First-principles data

Task: estimate the PBE+U result for orthorhombic Y₄EuGe₂Si₂ (Cmce).
Answer: total magnetic moment 0.00 μB per formula unit

Task: estimate the r2SCAN+D4 result for NbI3Br (P-1).
Answer: total magnetic moment 0.00 μB per formula unit

Task: estimate the DFT (r2SCAN) result for monoclinic TiCeGe₂ (P2₁/c) (remark: the magnetic order is undecided).
Answer: total magnetic moment 0.00 μB per formula unit

Q: What does DFT (r2SCAN) give for LaMnNiGe2 (I-4m2)?
A: The total magnetic moment is 4.14 μB per formula unit.

Task: estimate the DFT (r2SCAN) result for Ni₁₆Zr₆Si₇ G-phase.
Answer: total magnetic moment 0.00 μB per formula unit

Task: estimate the DFT (r2SCAN) result for Th2Ge2SiTe (Ama2).
Answer: total magnetic moment 0.00 μB per formula unit

Q: What does DFT (r2SCAN) give for tetragonal VCa₂O₄ (I4/mmm) (remark: other calculations of this phase find no net moment)?
A: The total magnetic moment is 0.99 μB per formula unit.

Task: estimate the r2SCAN+U result for K2NiCoF6 (P4/mmm).
Answer: total magnetic moment 0.00 μB per formula unit

Q: What does r2SCAN+U give for 2H delafossite CoAgO₂?
A: The total magnetic moment is 0.00 μB per formula unit.

Q: What does DFT (r2SCAN) give for trigonal Sr₃P₂S₈ (P3̄)?
A: The total magnetic moment is 0.00 μB per formula unit.

Q: What does r2SCAN+rVV10 give for monoclinic BiAgKCl₆ (C2)?
A: The total magnetic moment is 0.00 μB per formula unit.

Task: estimate the DFT (r2SCAN) result for cubic HgLu₂S₄ (Fd3̄m).
Answer: total magnetic moment 0.00 μB per formula unit